Formula	Space group	Functional	Result
quadruple perovskite SrCu3Fe4O12	Im-3	r2SCAN+U	largest spin magnetic moment in an atom-centered sphere 3.85 μ_B; stabilization energy of the best altermagnetic state over the best competing magnetic state -2.5 meV per magnetic atom
Cu₃As₄O₆F₆	I23	r2SCAN+U	largest spin magnetic moment in an atom-centered sphere 0.78 μ_B
Sc3CoAu	Fmmm	r²SCAN	largest spin magnetic moment in an atom-centered sphere 0.57 μ_B
Rh₂VSi	Cmcm	r²SCAN	largest spin magnetic moment in an atom-centered sphere 1.47 μ_B
Yb₂O₂(CO₃)	Cmcm	r²SCAN	largest spin magnetic moment in an atom-centered sphere 0.91 μ_B; avg. spin splitting (VBM − 1 eV to VBM) 0.003 eV; mean spin-splitting energy over the first 1 eV of the unoccupied bands 0.00 eV; stabilization energy of the best altermagnetic state over the best competing magnetic state 0.0 meV per magnetic atom
Zr₆VAs₂	P6̄2m	r²SCAN	largest spin magnetic moment in an atom-centered sphere 0.72 μ_B
AgTeO₄	P1̄	r²SCAN	largest spin magnetic moment in an atom-centered sphere 0.26 μ_B
KAcCoO₄	P2₁/m	r2SCAN+U	largest spin magnetic moment in an atom-centered sphere 2.95 μ_B
Zr₄Fe₃Ru	P4/mmm	r²SCAN	largest spin magnetic moment in an atom-centered sphere 1.52 μ_B
SrZnV(PO4)2	P-1	r2SCAN+U	largest spin magnetic moment in an atom-centered sphere 2.23 μ_B
TaWMn4	P-3m1	r²SCAN	largest spin magnetic moment in an atom-centered sphere 2.74 μ_B
Mg₄VN₄	P1̄	r²SCAN	largest spin magnetic moment in an atom-centered sphere 0.26 μ_B
Sr₂MnTeO₆	I4/m	r2SCAN+U	largest spin magnetic moment in an atom-centered sphere 4.18 μ_B
CePaS₄	I4₁/amd	r²SCAN	largest spin magnetic moment in an atom-centered sphere 0.92 μ_B
Co₂PdPtGe₂	P4mm	r²SCAN	largest spin magnetic moment in an atom-centered sphere 1.20 μ_B
YTi₂	Cmcm	r²SCAN	largest spin magnetic moment in an atom-centered sphere 0.78 μ_B; avg. spin splitting (VBM − 1 eV to VBM) 0.047 eV; mean spin-splitting energy over the first 1 eV of the unoccupied bands 0.085 eV; maximum current spin polarization 13 %; stabilization energy of the best altermagnetic state over the best competing magnetic state 7.6 meV per magnetic atom